DFT results

DFT-HSE06 gives GaFe in Pm3̄m, no. 221 a unit cell volume of 27.71 Å³ and a number of atoms in the cell of 2.
DFT-r2SCAN predicts that AgGeF₃ in P2₁/c, no. 14 has a cell volume V (Z = 4) of 328.8 Å³.
r2SCAN+D3(BJ) predicts that CaAlSnH in P3m1 has a volume of the conventional unit cell (4 atoms) of 80.87 Å³.
r2SCAN+U gives K4V7O16 in Cm a cell volume of 993.1 Å³ and a number of atoms in the cell of 54.